{"compound": "orthorhombic CSi7", "space_group": "Amm2", "method": "MEAM (force field)", "conventional cell volume (Z = 2) [Å³]": 283.3}
{"compound": "TlBiP2Se6", "space_group": "P21/c", "method": "r²SCAN+rVV10", "unit cell volume (Z = 8) [Å³]": 2134}
{"compound": "rhombohedral PbCs2S2O8", "space_group": "R-3m", "method": "PBEsol", "unit cell volume (hexagonal axes) [Å³]": 644.9, "number of formula units Z": 3}
{"compound": "tetragonal Ag2BaSb2", "space_group": "I4/mmm", "method": "MACE-MPA-0 (machine-learned potential)", "volume of the unit cell [Å³]": 281.1, "number of formula units Z": 2, "volume per atom [Å³]": 28.11}
{"compound": "perovskite MgCNi3", "method": "PBEsol", "conventional cell volume (Z = 1) [Å³]": 53.67}
{"compound": "tetragonal Na2Te", "space_group": "P4/nmm", "method": "SG4", "unit-cell volume (6 atoms) [Å³]": 176.3}
{"compound": "monoclinic Zn4MgLi3Ca2Ba2", "space_group": "Pm", "method": "SevenNet-0 (machine-learned potential)", "conventional cell volume (12 atoms) [Å³]": 316.5, "volume per atom [Å³]": 26.38}
{"compound": "rhombohedral AgLi", "space_group": "R-3m", "method": "PBE", "cell volume (hexagonal axes) [Å³]": 99.80, "number of atoms in the cell": 6}
{"compound": "rhombohedral Al2In2PSb3", "space_group": "R3m", "method": "PBE", "unit cell volume (hexagonal axes) [Å³]": 740.3, "number of formula units Z": 3}
{"compound": "monoclinic Ga3PAs2", "space_group": "C2/m", "method": "r²SCAN", "volume of the unit cell [Å³]": 218.3, "number of atoms in the cell": 12, "volume per atom [Å³]": 18.20}
{"compound": "orthorhombic IF3", "space_group": "Cmc2_1", "method": "HSE06+D3(BJ)", "volume of the unit cell (16 atoms) [Å³]": 289.9, "volume per atom [Å³]": 18.12}
{"compound": "monoclinic YGaIn4N6", "space_group": "Cm", "method": "PBEsol", "unit cell volume [Å³]": 360.6, "number of atoms in the cell": 24}
{"compound": "triclinic Al4BiSe5", "space_group": "P1", "method": "r²SCAN+rVV10", "cell volume (Z = 2) [Å³]": 519.0}
{"compound": "Al3BN4", "space_group": "P-43m", "method": "PBEsol", "cell volume [Å³]": 73.86, "number of atoms in the cell": 8, "volume per atom [Å³]": 9.233}
{"compound": "Sc3AgZn2", "space_group": "P-3m1", "method": "MS-B86bl", "unit cell volume (6 atoms) [Å³]": 116.3}
{"compound": "cubic InPd2Y", "space_group": "Fm-3m", "method": "HSE06", "cell volume V [Å³]": 309.6, "number of formula units Z": 4, "volume per atom [Å³]": 19.35}
{"compound": "tetragonal Cd2SSe", "space_group": "P4/mmm", "method": "r²SCAN", "conventional cell volume [Å³]": 86.86, "number of formula units Z": 1}
{"compound": "orthorhombic Ga2ScN3", "space_group": "Cmc2_1", "method": "r²SCAN", "cell volume V [Å³]": 294.5, "number of atoms in the cell": 24}
{"compound": "hexagonal Al3In2ZnY3", "space_group": "P-62m", "method": "optPBE-vdW", "volume of the unit cell (9 atoms) [Å³]": 203.7}
{"compound": "cubic V4Al3FePb4Ca4O24", "space_group": "P-43m", "method": "HSE06", "unit cell volume (40 atoms) [Å³]": 436.0}
{"compound": "tetragonal Zn4Au3Ba2Ge", "space_group": "P-4m2", "method": "r²SCAN", "unit cell volume (Z = 1) [Å³]": 224.6}
{"compound": "monoclinic Al3InSc2N6", "space_group": "Pm", "method": "SOGGA", "volume of the unit cell (Z = 1) [Å³]": 119.4}
{"compound": "tetragonal Zr2LaNaO6", "space_group": "I-42m", "method": "MACE-MPA-0+D3(BJ) (machine-learned potential)", "volume of the conventional unit cell [Å³]": 273.9, "number of formula units Z": 2, "volume per atom [Å³]": 13.69}
{"compound": "orthorhombic AuCuIBr", "space_group": "Cmme", "method": "r²SCAN+D3", "volume of the unit cell (16 atoms) [Å³]": 427.0, "volume per atom [Å³]": 26.69}